Cs2MgGe3Se8 (P212121) by r2SCANh => unit cell volume 1828 Å³, number of atoms in the cell 56, volume per atom 32.65 Å³
Nb₃La₃Sr₂O₁₄ (C2) by r2SCAN => unit cell volume 640.6 Å³, number of formula units Z 2, volume per atom 14.56 Å³
Sn₂CsBr₅ (I4/mcm) by r2SCAN+rVV10 => unit cell volume 1081 Å³, number of formula units Z 4
Mg₂NaCsP₂ (P4mm) by PBEsol => unit cell volume 158.3 Å³, number of formula units Z 1
InCdTlI₂Br₄ (C2) by HSE06 => unit cell volume (18 atoms) 687.5 Å³
Ni₄PtFe₃ (Pmmm) by PBEsol => cell volume (Z = 1) 91.43 Å³
Sn₂Hf₆P (P-62m) by r2SCAN => unit cell volume 184.6 Å³, number of atoms in the cell 9
U4Ru7Ge6 (Im-3m) by r2SCAN => volume of the conventional unit cell (34 atoms) 579.7 Å³
TiTl₂F₆ (P-3m1) by PBEsol => unit-cell volume 144.2 Å³, number of formula units Z 1, volume per atom 16.02 Å³
AgYSr₂Se₄ (P2/m) by HSE06 => cell volume V (Z = 1) 218.7 Å³, volume per atom 27.33 Å³
TaW2Mo (Fm-3m) by EAM (force field) => cell volume 260.3 Å³, number of atoms in the cell 16
α-tungsten(VI) chloride by PBE0 => volume of the conventional unit cell (hexagonal axes, Z = 3) 741.5 Å³, volume per atom 35.31 Å³
MgV2Ga4 (I4/mmm) by LDA => cell volume V 208.5 Å³, number of atoms in the cell 14
Sn₃Ge₃Se₄Te₂ (Cm) by SOGGA => cell volume V 601.0 Å³, number of atoms in the cell 24, volume per atom 25.04 Å³
VCs₃Se₄ (I-43m) by r2SCAN+rVV10 => cell volume V 612.2 Å³, number of atoms in the cell 16
In₄Cu₃Sr₈N₅ (Immm) by PBE => cell volume V 914.8 Å³, number of formula units Z 2
Be4TeS7 (F-43m) by r2SCAN => cell volume V 950.1 Å³, number of formula units Z 4, volume per atom 19.79 Å³
Ga7AlTe2Se6 (P3m1) by rev-vdW-DF2 => cell volume 421.5 Å³, number of atoms in the cell 16
VTaS₅ (Pm) by LDA => unit cell volume (7 atoms) 135.5 Å³, volume per atom 19.36 Å³
Pt₄Mo (I4/mmm) by HSE06 => volume of the conventional unit cell (10 atoms) 150.4 Å³
Bi₄Co₂Sc₅Zr₄Hf₃ (Amm2) by HSE06 => cell volume 783.6 Å³, number of formula units Z 2
TcAgF₆ (R-3) by r2SCAN => volume of the conventional unit cell (hexagonal axes, 24 atoms) 344.2 Å³
In2O3 (C2/m) by PET-MAD-S 1.6+D3(BJ) (machine-learned potential) => volume of the conventional unit cell 261.1 Å³, number of formula units Z 4, volume per atom 13.06 Å³
Ag₂ScY (Fm-3m) by r2SCAN => unit cell volume (16 atoms) 350.9 Å³